Compound & Symmetry & Method & B0 [GPa] \\
\hline
CaAuIn2 & Cmcm & DFT (r2SCAN) & 64 \\
HfNb2Pd15Si3 & Cmmm & DFT-PBEsol & 203 \\
GdRu3B2 & P6/mmm & DFT (r2SCAN) & 230 \\
KBS4O14 & Cc & DFT (r2SCAN) & 12 \\
CdInAlSe4 & I-4 & r²SCAN+rVV10 & 36 \\
InAlO3 & P6_3/mmc & DFT (r2SCAN) & 208 \\
LaMn2P2 & I4/mmm & DFT (r2SCAN) & 79 \\
Rh3Ga2Al & P4/mmm & DFT (r2SCAN) & 214 \\
Mn2RhPd & Cmmm & DFT (r2SCAN) & 155 \\
MgAs2O6 & C2/c & DFT (r2SCAN) & 68 \\
MnCoGe & Ima2 & DFT (r2SCAN) & 148 \\
YF3 (yttrium fluoride) & P-3c1 & r²SCAN+rVV10 & 142 \\
Ag2CoAlF7 & P-1 & r²SCAN+U & 80 \\
Pt2Mo-type MoNi2 & - & DFT (r2SCAN) & 256 \\
BeMg3S3Se & R3m & DFT-PBEsol & 59 \\
Y3Ag3Ga8 & Immm & DFT (r2SCAN) & 88 \\